DFT results

## gallium antimonide
r2SCAN with spin-orbit coupling results
r2SCAN valence-band split-off energy: 0.703 eV
VBM spin splitting (r2SCAN): 0.000 meV
CBM spin splitting (r2SCAN): 0.000 meV
Rashba coupling strength αR at the bottom of the conduction band in r2SCAN: 0.00 eV Å
valley splitting Δv of the valence band edge at the r²SCAN level: 0.000 meV

## tetragonal silver tetraiodomercurate
r2SCAN with spin-orbit coupling results
r2SCAN valence-band split-off energy: 0.692 eV
VBM spin splitting (r2SCAN): 1 meV
Rashba parameter at the VBM (r2SCAN): 0.08 eV Å
CBM spin splitting (r2SCAN): 1 meV
Rashba coupling strength αR at the bottom of the conduction band in r2SCAN: 0.12 eV Å